formula  symmetry  system  method  remark  result
Pd3Pt3Ge2  Pmmm  -  DFT (r2SCAN)  -  principal EFG component V_zz at the Ge site -0.14 ×10²¹ V/m²; magnitude of the Ge quadrupole coupling constant 0.661 MHz; highest-frequency Ge NQR line 0.109 MHz
P42/nmc ZrO2(101) on monolayer SnS2  -  -  r²SCAN+rVV10  an idealized interface; this method failed its lab check  inverse interface capacitance 1/C_i (ions frozen) 5.1 m²/F; ΔEOT (frozen ions) 1.8 Å
Cs4Ag3NpBr12  #229  -  r²SCAN+U  -  Np spin moment magnitude (with SOC) 2.85 Bohr magnetons; net spin magnetic moment including spin–orbit interaction 2.88 μB per formula unit
In2USnSe4  P2/m  -  r²SCAN+rVV10 shifted to the HSE06 gap  -  computed onset–gap separation (E_onset − E_gap) 0.65 eV; photon energy at which the direct absorption coefficient reaches 10 μm⁻¹ 2.03 eV; α at 589 nm (direct transitions only) 16 per μm; η_max of an ideal 0.5 μm thick solar cell (direct transitions only) 11.8 %
Mg2ZrO4  #12  at 600 K  DFT (r2SCAN)  -  50% quantile of the κ_L-weighted phonon frequency distribution for a 100 nm grain size 104 cm-1; 90% quantile of the κ_L-weighted phonon frequency distribution for a 100 nm grain size 386 cm-1
Zr5CuSb3  #193  (11-20) slab  DFT (r2SCAN)  -  work function φ 4.0 eV
YCuAuGa2  #129  -  DFT (r2SCAN)  -  color coordinate L* 80; a* (CIELAB colour) 6; yellowness (b*) 8; C* 10
beta-MnB4O7  -  at 600 K  r²SCAN+U  -  κ_lat 10 W/mK; phonon thermal conductivity of the isotopically pure crystal 11 W/mK; κ_lat (grain size 100 nm) 7.5 W/mK; lattice thermal diffusivity 2.5 mm²/s; heat capacity at constant volume (C_v) 4.24 MJ/(m³ K); heat-capacity-weighted anharmonic linewidth-to-frequency ratio in percent 2.0
Sr5Zn2In  #140  -  DFT (r2SCAN)  -  intraband plasma frequency 2.32 eV; rms band velocity at the Fermi level 3.74 ×10⁵ m/s; ρ_0λ product 35.7 ×10⁻¹⁶ Ω m²; smallest intraband plasma frequency 1.41 eV; maximum plasma frequency 2.66 eV; product of bulk resistivity and mean free path (ρ_0λ) along the optimal axis 27.7 ×10⁻¹⁶ Ω m²
Te2O5(100) (P2_1) on top of TeO2(100) (P4_12_12)  -  -  r²SCAN+rVV10  -  ideal work of separation 0.996 J m-2; shortest nearest-neighbour distance across the interface 1.94 Å; interface dipole Δ 1.98 eV
Rb3Ac2ScS6  C2/m  -  r²SCAN+rVV10  -  ⟨V_Bader⟩(Rb) 28.5 Å^3; ⟨V_Bader⟩(Sc) 10.9 Å^3; ⟨V_Bader⟩(Ac) 25.0 Å^3; ⟨V_Bader⟩(S) 34.9 Å^3
Sr2ZnRhO6  #148  -  DFT (r2SCAN)  -  mean atoms-in-molecules (AIM) charge on Sr 1.64 e; mean atoms-in-molecules (AIM) charge on Zn 1.44 e; mean atoms-in-molecules (AIM) charge on Rh 1.97 e; mean atoms-in-molecules (AIM) charge on O -1.11 e
Nb2VAu2  I4/mmm  -  DFT (LDA)  -  electronic density of states near the Fermi level (within about 0.2 eV) 0.739 states/eV per atom
Sr3CrSb2O9  #164  -  r²SCAN+U  -  intraband plasma frequency 1.94 eV; rms band velocity at the Fermi level 5.08 ×10⁵ m/s; ρ_0λ product 68.9 ×10⁻¹⁶ Ω m²; smallest intraband plasma frequency 1.89 eV; maximum plasma frequency 1.96 eV; product of bulk resistivity and mean free path (ρ_0λ) along the optimal axis 62.0 ×10⁻¹⁶ Ω m²
CuAuZn3  #11  -  DFT (r2SCAN)  -  absorptive part of the interband relative permittivity at 3 eV 13; absorptive part of the interband relative permittivity at 5 eV 4.0
Au3AsS3  #164  -  hybrid DFT (HSE06)  -  computed energy band gap 1.9 eV
Ir5CuGa6  P2/m  -  DFT (r2SCAN)  -  volume-normalized absorption cross section of a small nanosphere in water (400–700 nm) 16 μm²/μm³; volume-normalized absorption cross section of a small nanosphere in water (700–1350 nm) 5.0 μm²/μm³
TlPbI3  #63  CB electrons  r²SCAN with spin–orbit coupling  -  thermopower at 300 K for a doping level of 1e+18 cm⁻³ -360 μV K⁻¹; thermopower at 300 K for a doping level of 1e+19 cm⁻³ -175 μV K⁻¹; thermopower at 300 K for a doping level of 1e+20 cm⁻³ -53 μV K⁻¹; thermopower at 300 K for a doping level of 1e+21 cm⁻³ -48 μV K⁻¹
Sc6InGaAl4N12  #8  -  hybrid DFT (HSE06)  -  computed minimum direct band gap 3.625 eV
Fe2Au6Cu  C2/m  -  r²SCAN+SOC  -  electronic density of states near the Fermi level (within about 0.2 eV) 0.573 states/eV per atom; largest on-site spin moment 3.291 Bohr magnetons; max. abs. orbital moment on a single atom 0.027 Bohr magnetons
Pd12PtZn3  #123  -  DFT (r2SCAN)  -  absorptive part of the interband relative permittivity at 0.5 eV 93; absorptive part of the interband relative permittivity at 0.75 eV 70; absorptive part of the interband relative permittivity at 1 eV 51; absorptive part of the interband relative permittivity at 1.25 eV 33; absorptive part of the interband relative permittivity at 1.5 eV 25; absorptive part of the interband relative permittivity at 2 eV 16
CaZnGe  P-6m2  -  HSE06 with spin–orbit coupling  -  intrinsic electrical conductivity in the a direction divided by the relaxation time at 300 K 110 ×10¹⁸ per Ω m s; intrinsic electrical conductivity in the a direction divided by the relaxation time at 600 K 110 ×10¹⁸ per Ω m s; intrinsic electrical conductivity in the a direction divided by the relaxation time at 900 K 110 ×10¹⁸ per Ω m s; ratio of c-axis electrical conductivity to relaxation time at 300 K without doping 28 ×10¹⁸ per Ω m s; ratio of c-axis electrical conductivity to relaxation time at 600 K without doping 27 ×10¹⁸ per Ω m s; ratio of c-axis electrical conductivity to relaxation time at 900 K without doping 26 ×10¹⁸ per Ω m s
tetragonal ErPO4  -  C incorporated on the O sublattice (C_O)  r²SCAN with HSE06 band edges  further charges may be stable  full width at half maximum of the emission band at 300 K for hole capture at charge -1 0.73 eV
Cs2TlIn3F12  #166  -  DFT (r2SCAN)  -  computed energy band gap 4.4 eV